First-principles data

Q: What does DFT (r2SCAN) give for LaSc<sub>2</sub>Zn<sub>6</sub> (#191)?
A: The width of the hyperbolic frequency range is 0.00 eV and the mean ε2 over 800–2500 nm (interband only, no Drude term) is 38.